Computed values

trigonal Ba3Se2Po in P-3m1, trigonal; HSE; volume of the conventional unit cell (Z = 1): 237.1 Å³